Lu2HfO5 (space group Pnma) | r2SCAN, harmonic | lowest optical phonon at Γ (negative if imaginary) by r2SCAN 48 cm⁻¹ | highest phonon at Γ without the LO shift by r2SCAN 784 cm⁻¹ | lowest phonon among the waves that double the cell (negative if imaginary) by r2SCAN 28 cm⁻¹ | most imaginary phonon (negative, or 0 if there is none) by r2SCAN 0 cm⁻¹ | top of the phonon spectrum by r2SCAN 876 cm⁻¹ | mean phonon frequency by r2SCAN 320 cm⁻¹
cupromolybdite (Cu₃Mo₂O₉) | harmonic phonons (r2SCAN, with PBEsol+U's Born charges) | lowest optical phonon at Γ (negative if imaginary) by r2SCAN 20 cm⁻¹ | highest phonon at Γ without the LO shift by r2SCAN 996 cm⁻¹ | lowest phonon among the waves that double the cell (negative if imaginary) by r2SCAN 23 cm⁻¹ | most imaginary phonon (negative, or 0 if there is none) by r2SCAN 0 cm⁻¹ | top of the phonon spectrum by r2SCAN 998 cm⁻¹ | mean phonon frequency by r2SCAN 362 cm⁻¹